First-principles data

SbS2 in C2/m, sheet, 2 layers by HSE06+D3 => cleavage energy 0.39 J/m²
monoclinic NbTlOBr4 in C2, 2D slab, 1L by rVV10 => cleavage energy 0.30 J/m²